Compound	Space group	Case	Method	Result
CaGeSe2	Pm	-	r2SCAN+rVV10	calculated density 4.50 g/cm3; signed distance to the hull of all other phases (positive above) 37 meV/atom; E_coh per atom 4.17 eV atom⁻¹
C8H16N2O2	P21/c	-	r2SCAN+rVV10	oxygen electric field gradient (V_zz) -13.8 ×10²¹ V/m²; O-site field-gradient asymmetry parameter 0.48; magnitude of e²qQ/h at the O site 8.53 MHz; frequency of the uppermost O NQR line 2.46 MHz; nitrogen electric field gradient (V_zz) -9.12 ×10²¹ V/m²; N-site field-gradient asymmetry parameter 0.95
C	Fd-3m	Be on C's site next to P on C's site	HSE	pairing energy for Fermi level at the valence band maximum (isolated defects minus complex) 1.61 eV; pairing energy for Fermi level in the middle of the gap (isolated defects minus complex) 2.04 eV; pairing energy for Fermi level at the conduction band minimum (isolated defects minus complex) 1.56 eV; pairing energy for neutral defects (isolated defects minus complex) 5.32 eV
Ra2NiPoO6	#166	-	r2SCAN+U	hole eff. mass (ab plane) 1.5 mₑ
C2PN3Cl4	Cmcm	-	r2SCAN+rVV10	nearest-neighbour bond length d(C–N) 1.31 angstrom; nearest-neighbour bond length d(P–N) 1.62 angstrom; nearest-neighbour bond length d(C–Cl) 1.74 angstrom; nearest-neighbour bond length d(P–Cl) 1.98 angstrom
LaPd4Sn12	#204	-	r²SCAN	lanthanum electric field gradient (V_zz) 0.00 ×10²¹ V/m²; palladium electric field gradient (V_zz) 1.85 ×10²¹ V/m²; Pd-site field-gradient asymmetry parameter 0.00; magnitude of e²qQ/h at the Pd site 29.5 MHz; frequency of the uppermost Pd NQR line 8.85 MHz; tin electric field gradient (V_zz) 9.96 ×10²¹ V/m²
MoCo2Pt	#119	-	r²SCAN	unscreened Drude plasma energy 3.97 eV; lowest principal unscreened plasma frequency 3.38 eV; α_s (opaque sample) 37 %; VLT (10 nm film) 10 %; hyperbolic spectral bandwidth Δ(ħω) 0.00 eV; avg. Im ε_inter for λ from 800 to 2500 nm 48
Tl2HSI	#99	-	DFT-LDA	lowest zone-center optical phonon frequency (negative if imaginary) -181.7 cm-1